Crystal	Symmetry	Case	Theory	Remark	Most negative thermodynamically stable charge state [e]
o-HfO2	Pca2_1, No. 29	pair made of Ta substituting for Hf and Y substituting for Hf	HSE	some electrons of Ta_Hf–Y_Hf(-6) may be the host's own; Ta_Hf–Y_Hf(-6) may not be converged; shallow levels aren't counted	-6
zinc-blende AlAs	F-43m	Al vacancy	HSE	v_Al can rearrange into a lower defect; shallow levels aren't counted	-3
sapphire (Al2O3)	-	Cl substituting for O	HSE	the host may rearrange around Cl_O(-1); shallow levels aren't counted	-1
monoclinic O2Zr	P2_1/c, No. 14	In substituting for Zr	HSE	shallow levels aren't counted	-1
beta-N4Si3	-	pair made of B substituting for Si and Hf substituting for Si	HSE	some electrons of B_Si–Hf_Si(-3) may be the host's own; shallow levels aren't counted	-3
wurtzite AlN	P6_3mc, No. 186	pair made of interstitial H and a native N interstitial	HSE	H_i–N_i(-4) may not be converged; shallow levels aren't counted	-4
tetragonal rutile O2Sn	-	pair made of N substituting for O and Ta substituting for Sn	HSE	shallow levels aren't counted	0
HfZrO4	Pc	Al on Hf's site next to Ti on Hf's site, an ordered alloy	HSE	Al_Hf–Ti_Hf can rearrange into a lower defect; shallow levels aren't counted	-3